According to r2SCAN+U, A-site-ordered perovskite YCu3Mn4O12 [Im-3] has an electrons per atom (filled shells, Y 4d) of 1.1, a band centre from the Fermi level (filled shells, Y 4d) of -4.35 eV, an electrons per atom (filled shells, Cu 3d) of 9.2, a band centre from the Fermi level (filled shells, Cu 3d) of -2.70 eV, an electrons per atom (filled shells, Mn 3d) of 4.8 and a band centre from the Fermi level (filled shells, Mn 3d) of -4.99 eV. At the r²SCAN level, Mn2CuSnGe [Pmma] shows an electrons per atom (filled shells, Mn 3d) of 5.8, a band centre from the Fermi level (filled shells, Mn 3d) of -2.70 eV, an electrons per atom (filled shells, Cu 3d) of 9.7, a band centre from the Fermi level (filled shells, Cu 3d) of -3.10 eV, an electrons per atom (filled shells, Sn 5s) of 1.5 and a band centre from the Fermi level (filled shells, Sn 5s) of -8.01 eV. At the r2SCAN+U level, Li4Mn3V(PO4)4 [Pm] shows an electrons per atom (filled shells, Mn 3d) of 5.2, a band centre from the valence band top (filled shells, Mn 3d) of -3.72 eV, an electrons per atom (filled shells, V 3d) of 3.5, a band centre from the valence band top (filled shells, V 3d) of -0.78 eV, an electrons per atom (filled shells, P 3p) of 1.1 and a band centre from the valence band top (filled shells, P 3p) of -8.04 eV. According to r²SCAN, AuSn4Sb [Cmcm] has an electrons per atom (filled shells, Au 5d) of 9.6, a band centre from the Fermi level (filled shells, Au 5d) of -4.90 eV, an electrons per atom (filled shells, Sn 5s) of 1.6, a band centre from the Fermi level (filled shells, Sn 5s) of -7.03 eV, an electrons per atom (filled shells, Sn 5p) of 2.5 and a band centre from the Fermi level (filled shells, Sn 5p) of -3.27 eV.